In5CoCe (P4/mmm) was studied in r²SCAN+rVV10 (remark: in its own antiferromagnetic order), where its magnetic moment equals 0.00 μB per formula unit.

Within r²SCAN+rVV10, CaI2 (calcium diiodide) (C2/m) is found to have a total magnetic moment of 0.00 μB/formula unit.

FeScSi3 (Cmmm) was studied in DFT (PBE), where its total magnetic moment equals 0.00 μB/formula unit.

Within DFT (r2SCAN), GaPt2K (P-3m1) is found to have a total magnetic moment per formula unit of 0.00 μB.

Within DFT (PBE), Ni3Mn (P-6m2) is found to have a total magnetic moment of 0.00 μB/formula unit.

Within r²SCAN+U, NiSrSi2O6 (I4) is found to have a magnetic moment of 0.00 μB per formula unit.

Within r²SCAN+rVV10, TlIF4 (Immm) is found to have a magnetic moment of 0.00 μB per formula unit.

CuAu6V (P4/mmm) was studied in rMS-RPBEl, where its magnetic moment equals 0.01 μB/formula unit.

Within r²SCAN+rVV10, BeY6Br10 (P-1) is found to have a magnetic moment of 0.82 μB per formula unit.

CaAg3O4 (Pm-3n) was studied in DFT (r2SCAN), where its total magnetic moment per formula unit equals 0.00 μ_B.

Within DFT (r2SCAN), AgCo2Hf2 (P4/mbm) is found to have a total magnetic moment of 0.00 μB per formula unit.

Ti6GeN (R-3m) was studied in DFT (r2SCAN), where its magnetic moment equals 0.00 μB per formula unit.

ThZrSb (I4/mmm) was studied in r²SCAN+rVV10, where its total spin moment per formula unit equals 0.00 μB.

Within DFT (r2SCAN), GaInMn6C2 (P4/mmm) (remark: another spin order may be lower) is found to have a net magnetic moment of 17.47 μB per formula unit.

Within DFT (r2SCAN), Pd2BaGeSi (Cc) is found to have a net magnetic moment of 0.00 μB per formula unit.

Within DFT (r2SCAN), Mn3RuTe8 (R-3) (remark: another spin order may be lower) is found to have a magnetic moment per formula unit of 8.82 μB.

Within DFT (r2SCAN), Fe2LaSi3 (Cmcm) is found to have a magnetic moment per formula unit of 0.00 μB.

Within DFT (r2SCAN), MoVTi2C4 (I4/mmm) is found to have a magnetic moment of 0.00 μB per formula unit.

Within hybrid DFT (HSE06), Au2PtNi (P2/m) (remark: another spin order may be lower) is found to have a total magnetic moment per formula unit of 1.11 μ_B.

SbAsSe3 (P21/c) was studied in HSE06+D3, where its total spin moment equals 0.00 μB/formula unit.

Within rev-vdW-DF2, GeMo2Te5 (P3m1) is found to have a magnetic moment of 0.00 μB per formula unit.

Within DFT (r2SCAN), Os2Pu (Fd-3m) is found to have a magnetic moment of 4.03 μB per formula unit.

Within HSE06+D3, TiBaSb2 (I-42d) is found to have a total spin moment of 0.00 μB/formula unit.

Zn2Mg2SiN4 (P-1) was studied in r²SCAN+rVV10, where its total spin moment equals 0.00 μB per formula unit.